First-principles data

When Rb₂BaHfGe₂O₈ in P3̄m1, trigonal is calculated with r2SCAN, the mass density is 5.79 g/cm³ and the cohesive energy is 5.37 eV/atom.